DFT results

DFT-r2SCAN gives Hf2Sn in Pnma a worst-axis ρ_0λ of 35.4 ×10⁻¹⁶ Ω m².

r²SCAN+U predicts that CsCe(CO3)2 in C2/c has an occupation n_5p per Cs atom of 6.0, a centroid of the occupied Cs 5p PDOS (E_VBM = 0) of -8.17 eV, an occupation n_5d per Ce atom of 1.1, a centroid of the occupied Ce 5d PDOS (E_VBM = 0) of -5.88 eV, an occupation n_4f per Ce atom of 1.2 and a centroid of the occupied Ce 4f PDOS (E_VBM = 0) of -0.22 eV.